{"compound": "Mg2Pd5In", "space_group": "Pbam", "method": "DFT-r2SCAN", "lightness in the CIE L*a*b* color space": 83, "a*": 1, "CIELAB b* (+ yellow, − blue)": 3, "C* value in CIELAB color space": 3}
{"compound": "Hg3Zn2Te5", "space_group": "Imm2", "system": "(100) surface, 8.9 Å film", "method": "Stillinger-Weber (force field)", "E_surf [J m-2]": 0.5}
{"compound": "hexagonal Ti2Ge", "space_group": "P-62m", "system": "(11-21) slab, outermost layer TiGe, subsurface Ti", "method": "DFT-r2SCAN", "work function Φ [eV]": 3.9}
{"compound": "monoclinic Ti4Nb2C3Sb3", "space_group": "C2/c", "method": "DFT-r2SCAN", "principal component of the electric field gradient at the niobium site [×10²¹ V/m²]": 3.19, "η of the EFG at Nb": 0.14, "magnitude of the Nb quadrupole coupling constant [MHz]": 24.7, "maximum niobium nuclear quadrupole resonance (NQR) frequency [MHz]": 4.11}
{"compound": "MgHg4Te5", "space_group": "I-4m2", "system": "electrons", "method": "HSE06 + SOC", "(S²σ/τ)_max at T = 900 K subject to abs(S) ≥ 100 μV/K [×10¹⁰ W/(m K² s)]": 3.6}
{"compound": "tetragonal V4MoAl", "space_group": "P4/mmm", "method": "DFT-r2SCAN", "average Bader volume of V [Å^3]": 12.9, "average Bader volume of Mo [Å^3]": 18.1, "average Bader volume of Al [Å^3]": 15.8}
{"compound": "monoclinic IrN2 (iridium dinitride)", "space_group": "P21/c", "system": "+1.5% uniaxial strain along [100], other dimensions held", "method": "DFT-HSE06", "lowest q = 0 optical phonon frequency ν_opt (minus sign if imaginary) [cm-1]": 180.4}
{"compound": "type-IV clathrate elemental silicon", "space_group": "P6/mmm", "method": "DFT-r2SCAN", "shear modulus G [GPa]": 49.3, "Young's modulus of elasticity [GPa]": 122, "lateral contraction ratio ν": 0.24, "volumetric mass density [g/cm3]": 2.01, "bulk modulus [GPa]": 78.7, "universal anisotropy index A^U": 0.01, "measured": "Si (Fd-3m): shear modulus = 66.6 GPa (isotropic aggregate from single-crystal elastic data), Poisson's ratio = 0.279, density = 2.3 g/cm³ (bulk), bulk modulus = 99 GPa (experimental reference value); Si (diamond cubic, Fd-3m): Young's modulus = 179 GPa (298 K)"}
{"compound": "monoclinic Ga5Al3As8", "space_group": "Cm", "system": "at 4 GPa", "method": "DFT-r2SCAN", "a-axis lattice constant [angstrom]": 26.82, "unit-cell parameter b [angstrom]": 3.936, "unit-cell edge length c [angstrom]": 6.807, "volumetric mass density [g/cm3]": 4.916, "average nearest-neighbor distance [angstrom]": 2.413, "shortest As nearest-neighbour distance [angstrom]": 2.411}
{"compound": "tetragonal RbAlF4 (rubidium tetrafluoroaluminate)", "space_group": "P4/mmm", "system": "electrons in the conduction band", "method": "r2SCAN + SOC", "S at carrier concentration 1e+18 cm⁻³ and T = 900 K [μV/K]": -549, "S at carrier concentration 1e+19 cm⁻³ and T = 900 K [μV/K]": -352, "S at carrier concentration 1e+20 cm⁻³ and T = 900 K [μV/K]": -168}
{"compound": "RbZn(HSeO3)2Cl", "space_group": "P2/c", "system": "N on O's site, site 4g at 0.25 0.45 0.12, in the growth that favours it most", "method": "r2SCAN with HSE06 band edges", "defect formation energy at mid-gap [eV]": 2.94}
{"compound": "orthorhombic La2TiO5", "system": "aluminum on the titanium site", "method": "r2SCAN with HSE06 band edges", "ZPL position for electron capture by a center of charge 0 [eV]": 4.04, "lattice reorganization energy λ (e⁻ capture, initial q = 0) [eV]": 1.47, "mean phonon energy of the q → q − 1 electron-capture transition with q = 0 [meV]": 55, "lower limit of the Huang-Rhys parameter for electron capture at q = 0": 26.7, "emission peak energy for radiative electron capture in charge state 0 [eV]": 2.57}